DFT results

Q: What does PBE+D3(BJ) give for Mg3Bi2S2Cl8 in C2/m?
A: The unit cell volume is 726.0 Å³ and the number of atoms in the cell is 30.

Q: What does SCC-DFTB (tight binding) give for body-centered cubic silver?
A: The conventional cell volume is 38.60 Å³, the number of atoms in the cell is 2 and the volume per atom is 19.30 Å³.

Q: What does r²SCAN give for ThNbO4F in Pnma?
A: The unit-cell volume (Z = 4) is 472.6 Å³ and the volume per atom is 16.88 Å³.

Task: estimate the GGA-PBEsol result for HfSiS4 in I41/amd.
Answer: unit cell volume 489.2 Å³, number of formula units Z 4 and volume per atom 20.38 Å³

Q: What does HSE03 give for Ni2AgZn in P4/mmm?
A: The cell volume is 51.61 Å³ and the number of formula units Z is 1.

Task: estimate the r²SCAN result for Li6Mn2O5 in Immm.
Answer: volume of the conventional unit cell 246.0 Å³ and number of formula units Z 2

Q: What does SevenNet-l3i5 (machine-learned potential) give for chalcopyrite copper aluminum diselenide?
A: The unit cell volume (16 atoms) is 355.1 Å³.

Q: What does BEEF-vdW give for Zr6AgGa in Pm-3?
A: The cell volume is 170.0 Å³ and the number of atoms in the cell is 8.

Q: What does optB88-vdW give for 1T-platinum disulfide?
A: The unit cell volume (Z = 1) is 57.16 Å³.

Task: estimate the PET-OMAD-S (machine-learned potential) result for Nb4Ru5Ir in P-1.
Answer: unit cell volume 151.6 Å³ and number of formula units Z 1

Q: What does HSE03 give for Mg3Co2Ga in P4/mmm (remark: doubtful: it relaxed to a cell whose proportions differ from the given one's by over 8%)?
A: The unit cell volume (Z = 1) is 103.7 Å³ and the volume per atom is 17.29 Å³.

Q: What does PET-MAD-S 1.6 (machine-learned potential) give for AgAl in Cmmm?
A: The unit cell volume (4 atoms) is 67.05 Å³ and the volume per atom is 16.76 Å³.

Task: estimate the r²SCAN+rVV10 result for PbGe2Cl6 in C2/c.
Answer: unit cell volume (36 atoms) 979.2 Å³

Q: What does SG4 give for ordered Ga0.5Al0.5N in P-4m2?
A: The unit cell volume is 86.84 Å³ and the number of atoms in the cell is 8.

Q: What does PET-OMat-S (machine-learned potential) give for ScTiB4 in Immm?
A: The unit cell volume is 111.2 Å³ and the number of formula units Z is 2.

Q: What does r²SCAN give for Tl2Ag2TiTe4 in P42/mcm?
A: The cell volume V is 590.9 Å³ and the number of atoms in the cell is 18.